First-principles data

HSE06 run on cadmium germanium diarsenide [Amm2], on the lattice of CdSiAs2 finished: density of states within about 0.4 eV of the Fermi level = 0.177 states/eV per atom
r²SCAN+U run on apatite-type Ba5Mn3O12Cl finished: quadrupole coupling size (Cl) = 4.82 MHz, highest NQR line (Cl) = 2.41 MHz